Computed values

DFT (r2SCAN) run on Ti₂Ca₂S₅O (#42) finished: cell volume V = 745.8 Å³, number of atoms in the cell = 40
r²SCAN+rVV10 run on RhAsS (P213) finished: conventional cell volume (12 atoms) = 194.2 Å³, volume per atom = 16.18 Å³
r²SCAN+rVV10 run on Hf₂ScSe₆ (#162) finished: volume of the unit cell (9 atoms) = 222.8 Å³
MACE-MPA-0 (machine-learned potential) run on HfSiO₄ (#216) finished: unit cell volume = 561.5 Å³, number of formula units Z = 4, volume per atom = 23.40 Å³